{"compound": "tetragonal HfO₂(001)/hexagonal MoN(10-10) junction", "method": "r2SCAN+rVV10", "remark": "this method missed its lab check", "film's static dielectric constant along the surface normal": 16.8}
{"compound": "Pmc21 AlGaN2(100) on P-6m2 WC(11-20)", "method": "r2SCAN+rVV10", "remark": "this method missed its lab check", "film's static dielectric constant along the surface normal": 8.75}